Calculated properties

| crystal | system | theory | electronic density of states near the Fermi level (within about 0.2 eV) [states/eV per atom] | total energy per atom referenced to zero strain [meV/atom] | uniaxial stress (tension positive) [GPa] |
|---|---|---|---|---|---|
| 1T-platinum diselenide | +1% uniaxial deformation along [11-20] | vdW-DF2 | 0.105 | 0.773 | 0.796 |